Task: estimate the r²SCAN+rVV10 result for In<sub>4</sub>Al<sub>3</sub>NP<sub>6</sub> (space group R3m).
Answer: cell volume (hexagonal axes) 914.7 Å³ and number of atoms in the cell 42

Q: What does mBEEF give for Co<sub>3</sub>Cu (space group P4/mmm)?
A: The volume of the unit cell is 44.57 Å³ and the number of atoms in the cell is 4.